Calculated properties

When Ta4C3 (R3m) is calculated with r²SCAN, the DOS at the Fermi level (SOC included) is 0.18 per eV per atom and the atomisation energy per atom including spin-orbit effects is 8.22 eV per atom.

When monoclinic Hg₂InBi₅ (#8) is calculated with r2SCAN+rVV10, the DOS at the Fermi level (SOC included) is 0.42 per eV per atom.

We ran r²SCAN on tetragonal AlIrO₄ (#109) and found that its DOS at the Fermi level (SOC included) is 0.21 per eV per atom and its atomisation energy per atom including spin-orbit effects is 5.46 eV per atom.

We ran r²SCAN on tetragonal La₂MnAuC (#123) and found that its DOS at the Fermi level (SOC included) is 0.58 per eV per atom.

We ran r²SCAN on rhombohedral Ir₃PtB₃ (#148) and found that its DOS at the Fermi level (SOC included) is 0.26 per eV per atom and its atomisation energy per atom including spin-orbit effects is 6.28 eV per atom.

When tetragonal Ta₅Mo₄Ir (#123) is calculated with r²SCAN, the DOS at the Fermi level (SOC included) is 0.50 per eV per atom.

We ran r²SCAN on tetragonal TaCu₃Zn₂ (#123) and found that its DOS at the Fermi level (SOC included) is 0.37 per eV per atom and its atomisation energy per atom including spin-orbit effects is 3.74 eV per atom.

We ran r²SCAN on triclinic La₃IrAg (#2) and found that its DOS at the Fermi level (SOC included) is 0.89 per eV per atom.

When CrNi9Sn2 (P4/mmm) is calculated with r²SCAN, the DOS at the Fermi level (SOC included) is 0.68 per eV per atom.

We ran r²SCAN on SrAg2Au4 (I4/mmm) and found that its DOS at the Fermi level (SOC included) is 0.36 per eV per atom.

We ran r²SCAN on orthorhombic IrZn₂ (#63) and found that its DOS at the Fermi level (SOC included) is 0.22 per eV per atom and its atomisation energy per atom including spin-orbit effects is 3.38 eV per atom.

We ran r2SCAN+rVV10 on Sr2PtAs2 (C2/m) and found that its DOS at the Fermi level (SOC included) is 0.33 per eV per atom.

When tetragonal Ba₂Mg₄Sn₃Bi (#115) is calculated with r²SCAN, the DOS at the Fermi level (SOC included) is 0.15 per eV per atom.

When TiTaMoCo (P4mm) is calculated with r²SCAN, the DOS at the Fermi level (SOC included) is 0.71 per eV per atom.

We ran r²SCAN on tetragonal LaRh₂SbAs (#129) and found that its DOS at the Fermi level (SOC included) is 0.53 per eV per atom.

We ran r²SCAN on monoclinic WNi₅Rh₆ (#12) and found that its DOS at the Fermi level (SOC included) is 1.07 per eV per atom and its atomisation energy per atom including spin-orbit effects is 5.19 eV per atom.

When monoclinic Ba₃Au₃Ga (#12) is calculated with r²SCAN, the DOS at the Fermi level (SOC included) is 0.64 per eV per atom.

We ran r²SCAN on cubic Ti₆PdBi (#200) and found that its DOS at the Fermi level (SOC included) is 0.69 per eV per atom.

We ran r²SCAN on Mg5Ga2Bi (I4/mcm) and found that its DOS at the Fermi level (SOC included) is 0.41 per eV per atom.

When Tl-2212 (Tl2212) is calculated with r2SCAN+U, the DOS at the Fermi level (SOC included) is 0.07 per eV per atom.

We ran r²SCAN on orthorhombic Y₂Ga₃Sn (#25) and found that its DOS at the Fermi level (SOC included) is 0.30 per eV per atom.

When tetragonal YIrPtSi₂ (#129) is calculated with r²SCAN, the DOS at the Fermi level (SOC included) is 0.28 per eV per atom and the atomisation energy per atom including spin-orbit effects is 6.17 eV per atom.

When orthorhombic Ca₂SnBi₅ (#65) is calculated with r2SCAN+rVV10, the DOS at the Fermi level (SOC included) is 0.58 per eV per atom.

When tetragonal Ta₅W (#123) is calculated with r²SCAN, the DOS at the Fermi level (SOC included) is 1.04 per eV per atom and the atomisation energy per atom including spin-orbit effects is 7.56 eV per atom.

When tetragonal BaPd₄BiP₂ (#123) is calculated with r²SCAN, the DOS at the Fermi level (SOC included) is 0.58 per eV per atom.

We ran r²SCAN on cubic Sr₂Au₆Sn (#225) and found that its DOS at the Fermi level (SOC included) is 0.40 per eV per atom.

We ran r²SCAN on Hf4Nb2C3P3 (C2/c) and found that its DOS at the Fermi level (SOC included) is 0.27 per eV per atom and its atomisation energy per atom including spin-orbit effects is 6.95 eV per atom.

When monoclinic RhIrPt₆ (#12) is calculated with r²SCAN, the DOS at the Fermi level (SOC included) is 1.37 per eV per atom and the atomisation energy per atom including spin-orbit effects is 5.29 eV per atom.

We ran r2SCAN+rVV10 on monoclinic InTi₃Te₆ (#11) and found that its DOS at the Fermi level (SOC included) is 0.41 per eV per atom.

When tetragonal Sc₂CrAuC (#123) is calculated with r²SCAN, the DOS at the Fermi level (SOC included) is 0.38 per eV per atom.

We ran r²SCAN on orthorhombic PuAl₂Si₂ (#74) and found that its DOS at the Fermi level (SOC included) is 0.55 per eV per atom.

When monoclinic CaIrInSn (#12) is calculated with r²SCAN, the DOS at the Fermi level (SOC included) is 0.41 per eV per atom.